Calculated properties

r2SCAN+U gives the barium neodymium nickel oxide BaNd2NiO5 (#71) (at 300 kelvin) a κ-weighted median phonon group velocity for transport along the least conductive direction of 1.7 km/s and a median lifetime of phonons carrying heat along the worst-conducting direction of 2.1 ps.

r2SCAN predicts that the sodium palladium sulfide Na2Pd3S4 (#70) has a hull distance of 69 meV atom⁻¹, a cohesive energy (E_coh) of 3.62 eV atom⁻¹ and a mass density of 4.40 g/cc.

r2SCAN predicts that Sc4CS (C2/m) has an average net Bader charge per Sc atom of 1.12 e, an average net Bader charge per C atom of -2.43 e and an average net Bader charge per S atom of -1.77 e.

r2SCAN+rVV10 gives C11H17Cl3O4 (P21) an average net Bader charge per C atom of 0.31 e, an average net Bader charge per H atom of 0.11 e, an average net Bader charge per O atom of -1.20 e and an average net Bader charge per Cl atom of -0.18 e.

r2SCAN with HSE06 band edges predicts that Nd on K's site in K2Zr(BO3)2 (R-3m) (remark: further charges may be stable) has a number of unpaired spins in the +2 charge state (4f electrons not counted) of 0.00, a number of unpaired spins in the +1 charge state (4f electrons not counted) of 1 and a number of unpaired spins in the 0 charge state (4f electrons not counted) of 0.00.

r2SCAN+U predicts that SrLaFeSnO6 (#7) has a hull distance of 24 meV atom⁻¹, a mass density of 6.45 g/cc and a formation energy with SOC of -2.683 eV atom⁻¹.

r2SCAN+rVV10 predicts that C39H31NO4S (P1) has a conduction-band effective mass of 8.70 m_0.

r2SCAN+rVV10 gives the cadmium arsenide CdAs2 (#33) a stiffness matrix element C44 of 31.1 GPa, a stiffness matrix element C55 of 22.5 GPa and a stiffness matrix element C66 of 22.4 GPa.

HSE06 gives the thallium bismuth selenide TlBiSe2 (#166) a calculated E_g (direct) of 0.50 eV and a calculated fundamental gap including spin–orbit effects of 0.12 eV.

r2SCAN gives La4O4Te3 (Amm2) a conduction-band effective mass of 0.29 m_0.

r2SCAN+rVV10 predicts that Tl4La3CeSe8 (R-3m) has a modulus of the Ce atomic spin moment with SO coupling of 1.00 μ_B and a net spin moment with SOC of 0.99 μB per formula unit.

r2SCAN+rVV10 gives the cesium lutetium copper selenide CsLuCuSe3 (#11) a lutetium 5d density of states at the Fermi energy per eV per lutetium atom of 0.099, a lutetium 4f density of states at the Fermi energy per eV per lutetium atom of 0.013, a copper 3d density of states at the Fermi energy per eV per copper atom of 0.83 and a selenium 4p density of states at the Fermi energy per eV per selenium atom of 0.74.

r2SCAN+rVV10 shifted to the HSE06 gap predicts that C12H8AgN3O5 (#2) has a calculated onset energy in excess of the band gap E_g of 0.01 eV, a direct-transition absorption onset at α = 10 × 10⁴ cm⁻¹ of 1.60 eV and a η_max of an ideal 0.5 μm thick solar cell (direct transitions only) of 30.6 %.

r2SCAN predicts that the 193Ir Mössbauer spectrum of intermetallic CrRh2Ir5 (#139) has a ⟨δ⟩ relative to Ir metal of 0.58 mm/s.

r2SCAN gives the potassium silver beryllium fluoride KAgBe2F6 (#15) a conduction-band effective mass of 0.88 m_0.

phonons at Γ and the response to a field (r2SCAN+rVV10) predicts that Hg2GeTe4 (#82) (temperature: 600, bands: hse06, carriers: holes, doping: 19) has a zero-frequency dielectric constant ε(0) given to AMSET of 19.0 and an effective polar phonon frequency in energy units of 12 meV.